Compound & Space group & Theory & VRH shear modulus G [GPa] & VRH Young's modulus [GPa] & c11 [GPa] & c12 [GPa] & c13 [GPa] & c33 [GPa] \\
\hline
ZrTi₃Mo₆Cr₂ & R3m & MACE-MPA-0 (machine-learned potential) & 65.03 & 174.1 & 303.2 & 147.3 & 121.2 & 247.4 \\